DFT results

HSE predicts that AuBiTe [C2/c] has a unit cell volume (24 atoms) of 707.2 Å³.
PET-OMat-S (machine-learned potential) predicts that V2PtSi2 [Immm] has a unit cell volume of 139.6 Å³ and a number of formula units Z of 2.
GGA-PBEsol predicts that HgGeSe [P21/m] has a unit cell volume (6 atoms) of 139.6 Å³.
vdW-DF-cx predicts that TiAs2SeS4 [C2] has a unit cell volume (16 atoms) of 347.7 Å³.
r²SCAN predicts that Y6RuZn5 [Cmmm] has a unit cell volume of 528.5 Å³ and a number of formula units Z of 2.
r²SCAN predicts that Cu4Al3 [R3] has a unit cell volume (hexagonal axes) of 268.7 Å³ and a number of formula units Z of 3.
MS1 predicts that SrSO2 [Aea2] has a unit cell volume (16 atoms) of 269.7 Å³.
GGA-PBEsol predicts that La4PoTe3 [Pm-3m] has a unit cell volume (8 atoms) of 265.8 Å³ and a volume per atom of 33.23 Å³.